DFT results

With PBEsol with the coupling to phonons, we obtain for Zr2Os (I4/mcm) a Sommerfeld coefficient of 8.75 mJ/(mol K²). Calculations on RuCaSi (P4/nmm) with PBEsol with the coupling to phonons yield a Sommerfeld coefficient of 3.14 mJ/(mol K²).